{"formula": "Cu2ZnSiTe4", "sg": "I-4", "xc": "HSE06", "calculated band-gap energy [eV]": 1.26, "experimental value": "Cu2ZnSiTe4 (stannite, I-42m): band gap = 1.47 eV (300 K, direct)"}
{"formula": "xenotime-type scandium arsenate", "case": "wavelength: 193, thickness: 1000, diameter: 30, bias: 2, gap: G0W0, bands: semilocal", "xc": "a photodiode's simulation (drift-diffusion, with G0W0's gap and AMSET on r²SCAN's bands)", "remark": "for evenly absorbed light, since the calculation absorbs none", "bandwidth (BW) as a photodiode [GHz]": 3.18, "photocurrent density at saturation [A/cm²]": 1756.3}
{"formula": "tetragonal Ta5Mn", "sg": "#123", "xc": "r2SCAN", "plasma energy ħω_p [eV]": 6.40, "rms band velocity at the Fermi level [×10⁵ m/s]": 5.70, "resistivity–mean free path product (ρλ) [×10⁻¹⁶ Ω m²]": 7.19, "min. plasma freq. [eV]": 4.18, "plasma frequency along the direction where it is highest [eV]": 7.26, "resistivity × MFP along the best axis [×10⁻¹⁶ Ω m²]": 5.58}
{"formula": "trigonal Na2RhO2F", "sg": "#164", "xc": "SevenNet-0 (machine-learned potential)", "E_form [eV per atom]": -1.65}
{"formula": "cubic ordered W0.875Mo0.125", "sg": "#229", "xc": "r2SCAN", "unit cell dimension a [Å]": 6.333}
{"formula": "orthorhombic Cu2CoSiS4", "sg": "#31", "xc": "r2SCAN", "Cu 3d orbital occupancy per atom": 9.7, "occupied Cu 3d band center relative to the valence band maximum [eV]": -2.00, "Co 3d orbital occupancy per atom": 7.5, "occupied Co 3d band center relative to the valence band maximum [eV]": -2.91, "Si 3p orbital occupancy per atom": 2.2, "S 3p orbital occupancy per atom": 4.8}
{"formula": "orthorhombic ZrFe4Ge2", "sg": "#58", "xc": "r2SCAN", "net magnetization [μB per atom]": 1.40}
{"formula": "rhombohedral Sc2Ni3Zn2", "sg": "#166", "xc": "r2SCAN", "Sc 3d orbital occupancy per atom": 2.1, "scandium 3d band centre (filled states only, Fermi level at zero) [eV]": -2.08, "Ni 3d orbital occupancy per atom": 8.9, "nickel 3d band centre (filled states only, Fermi level at zero) [eV]": -1.89, "Zn 3d orbital occupancy per atom": 10, "zinc 3d band centre (filled states only, Fermi level at zero) [eV]": -7.20}
{"formula": "K4Rb2Au4BrCl", "sg": "I-4m2", "xc": "mBEEF", "E_form [eV per atom]": -0.94}
{"formula": "orthorhombic MnPt5Zn6", "sg": "#65", "xc": "r2SCAN", "remark": "metallic, and in good metals electrons carry most of the heat", "K/G": 2.61, "v_l [km/s]": 4.35, "transverse elastic wave velocity v_t [km/s]": 2.19, "average speed of sound [km/s]": 2.46, "θ_Debye [K]": 302, "theoretical minimum κ_L [W/(m·K)]": 0.83}
{"formula": "KEu(SeO4)2", "sg": "P-1", "xc": "HSE06", "calculated band-gap energy [eV]": 3.11}
{"formula": "monoclinic KTaOI4", "sg": "#5", "xc": "HSE06", "calculated band-gap energy [eV]": 1.68}
{"formula": "monoclinic C12H8FeN10", "sg": "#12", "case": "p-type conduction", "xc": "HSE06 + SOC", "thermoelectric power at 900 K and a carrier density of 1e+18 cm⁻³ [μV/K]": 779, "thermoelectric power at 900 K and a carrier density of 1e+19 cm⁻³ [μV/K]": 581, "thermoelectric power at 900 K and a carrier density of 1e+20 cm⁻³ [μV/K]": 381, "thermoelectric power at 900 K and a carrier density of 1e+21 cm⁻³ [μV/K]": 175}
{"formula": "monoclinic AmTi2O6", "sg": "#12", "xc": "r2SCAN", "principal EFG component V_zz at the Ti site [×10²¹ V/m²]": -0.85, "electric field gradient asymmetry η at the titanium nucleus": 0.38, "magnitude of the Ti quadrupole coupling constant [MHz]": 5.10, "highest Ti NQR frequency [MHz]": 1.08}
{"formula": "orthorhombic ScZr2PdCu2Al3", "sg": "#38", "xc": "r2SCAN", "atomic volume [Å³ per atom]": 16.9}
{"formula": "monoclinic Tl3AcPu2Se6", "sg": "#12", "xc": "r²SCAN+rVV10", "energy above the hull (EAH) [meV per atom]": 15, "crystal binding energy relative to isolated atoms [eV per atom]": 4.35, "mass density [g/cc]": 8.00, "ΔH_f (incl. SOC) [eV per atom]": -1.418}